crystal & symmetry & theory & result \\
\hline
Ta$_5$VN$_6$ & #189 & SevenNet-l3i5 (machine-learned potential) & conventional cell volume 135.9 Å³; number of atoms in the cell 12 \\
VCoB$_2$ & #62 & r2SCAN & conventional cell volume 135.8 Å³; number of formula units Z 4 \\
ZrVP & #62 & PET-MAD-S 1.6 (machine-learned potential) & conventional cell volume 184.2 Å³; number of formula units Z 4 \\
TiCuAl$_2$ & #123 & PBEsol & conventional cell volume 57.14 Å³; number of formula units Z 1; volume per atom 14.28 Å³ \\
YZrAs2 & R-3m & HSE06 & conventional cell volume (hexagonal axes) 263.7 Å³; number of formula units Z 3; volume per atom 21.98 Å³ \\
Ba$_5$Bi$_2$O$_2$ & #12 & r2SCAN & conventional cell volume 631.4 Å³; number of formula units Z 2 \\
PbGe$_2$C & #160 & rev-vdW-DF2 & conventional cell volume (hexagonal axes, Z = 3) 264.0 Å³ \\
ZrGeO$_4$ & #166 & rigid-ion Morse (force field) & conventional cell volume (hexagonal axes, Z = 6) 957.8 Å³; volume per atom 26.61 Å³ \\
PdIrCo$_3$ & #10 & SevenNet-0 (machine-learned potential) & conventional cell volume (Z = 2) 126.5 Å³; volume per atom 12.65 Å³ \\
Ge$_2$SiN$_4$ & #122 & PET-MAD-S 1.6 (machine-learned potential) & conventional cell volume (28 atoms) 297.5 Å³ \\
MoNi2Zn & P4/mmm & PET-OMat-S (machine-learned potential) & conventional cell volume (Z = 1) 50.33 Å³ \\
MgHg$_3$S$_2$Te$_2$ & #6 & PBEsol & conventional cell volume 233.0 Å³; number of formula units Z 1 \\